Computed values

Formula; Space group; Method; Remark; Result; experiment
amorphous Ti47Zn34Nb19 oxide; -; r2SCAN+rVV10; a learned potential made the glass; density ρ 4.59 g/cm^3; -
In3Ge2Bi2; #12; PBEsol; -; "density ρ 7.967 g/cm^3; average nearest-neighbor distance 2.771 Å; lattice parameter along the a axis 18.08 Å; b 4.225 Å; c lattice constant 4.963 Å; β (conventional cell) 93.67 °"; -
Ba2NF; #166; r2SCAN; -; "density ρ 5.56 g/cm^3; energy relative to the most stable decomposition products -4 meV/atom; cohesion energy 4.39 eV per atom"; -
RbCaAl3Si5O16; #2; r2SCAN+rVV10; -; "density ρ 2.79 g/cm^3; energy relative to the most stable decomposition products 30 meV/atom; cohesion energy 6.39 eV per atom"; -
Co2Ni3; I4/mmm; PBEsol; -; "density ρ 9.39 g/cm^3; energy relative to the most stable decomposition products 10 meV/atom; density of states at the Fermi energy 0.96 per eV per atom"; Co0.4Ni0.6 (alloy, Fm-3m): density = 9 g/cm³ (film, electrodeposited)
MgCoCu; #74; r2SCAN; -; density ρ 5.91 g/cm^3; -
Mg6TaNbN6; #38; PBEsol; -; "density ρ 4.608 g/cm^3; average nearest-neighbor distance 2.026 Å; lattice parameter along the a axis 4.443 Å; b 7.844 Å; c lattice constant 10.42 Å; mean separation ⟨d⟩ between tantalum and its 3 closest neighbors 1.932 Å"; -
non-crystalline Al19Co56W14Zr11; -; r2SCAN; a learned potential made the glass; density ρ 9.23 g/cm^3; -
quadruple perovskite NaCu3Ru4O12; -; r2SCAN; -; "density ρ 6.69 g/cm^3; energy relative to the most stable decomposition products -5 meV/atom; cohesion energy 4.71 eV per atom; density of states at the Fermi energy 0.25 per eV per atom"; -
YZnAsO; #186; r2SCAN+rVV10; -; "density ρ 5.81 g/cm^3; energy relative to the most stable decomposition products 114 meV/atom; cohesion energy 4.92 eV per atom"; -
Ba3YN3; #1; r2SCAN; -; "density ρ 4.75 g/cm^3; energy relative to the most stable decomposition products 128 meV/atom; cohesion energy 4.40 eV per atom; density of states at the Fermi energy 0.22 per eV per atom"; -
Zr0.91Y0.09O1.955 glass; -; r2SCAN+rVV10; a learned potential made the glass; "density ρ 5.606 g/cm^3; Young's modulus (Y) 155.068 GPa; average cation coordination number 6.723; mean bond distance 2.159 Å; formation energy -3.696 eV per atom"; -
ZrSi4C2Ge3; Imm2; r2SCAN; -; "density ρ 4.373 g/cm^3; average nearest-neighbor distance 2.061 Å; lattice parameter along the a axis 3.253 Å; b 19.10 Å; c lattice constant 5.445 Å; avg. NN distance at the Zr site (2 neighbors) 2.291 Å"; -
Cd31RuO16Te16; #5; r2SCAN; -; "density ρ 6.45 g/cm^3; energy relative to the most stable decomposition products 156 meV/atom; cohesion energy 2.64 eV per atom; density of states at the Fermi energy 0.00 per eV per atom"; -
Sc4NiIr2; #139; r2SCAN; -; "density ρ 8.23 g/cm^3; energy relative to the most stable decomposition products 66 meV/atom; cohesion energy 5.78 eV per atom; density of states at the Fermi energy 0.55 per eV per atom"; -
SrPdBi2; #129; r2SCAN+rVV10; -; density ρ 9.02 g/cm^3; -
CaHgSn; P63mc; r2SCAN+rVV10; -; "density ρ 7.70 g/cm^3; energy relative to the most stable decomposition products -49 meV/atom; cohesion energy 2.77 eV per atom; density of states at the Fermi energy 0.11 per eV per atom"; -
BaLaMgTaO6; #4; r2SCAN; -; "density ρ 7.30 g/cm^3; energy relative to the most stable decomposition products 1 meV/atom; cohesion energy 6.66 eV per atom"; -
Mg2ZnTe3; #9; SCAN; -; density ρ 4.33 g/cm^3; -
In0.68Si0.26Al0.06O1.63 glass; -; r2SCAN+rVV10; a learned potential made the glass; density ρ 5.52 g/cm^3; -
BaRu2B2; #139; r2SCAN; -; "density ρ 6.63 g/cm^3; energy relative to the most stable decomposition products -37 meV/atom; cohesion energy 5.75 eV per atom; density of states at the Fermi energy 0.49 per eV per atom"; -
KMn4F12; #148; r2SCAN+U; -; "density ρ 3.25 g/cm^3; energy relative to the most stable decomposition products -1 meV/atom"; -
ordered Ba0.25Sr0.75Si2; #164; r2SCAN; -; "density ρ 3.599 g/cm^3; average nearest-neighbor distance 2.671 Å; lattice parameter along the a axis 7.993 Å; c lattice constant 5.211 Å; mean separation ⟨d⟩ between barium and its 6 closest neighbors 3.247 Å; mean separation ⟨d⟩ between strontium and its 6 closest neighbors 3.189 Å"; -
Au2HgSiS2Se2; #42; r2SCAN; -; "density ρ 7.366 g/cm^3; average nearest-neighbor distance 2.309 Å; lattice parameter along the a axis 8.025 Å; b 8.417 Å; c lattice constant 11.28 Å; avg. NN distance at the Au site (4 neighbors) 2.571 Å"; -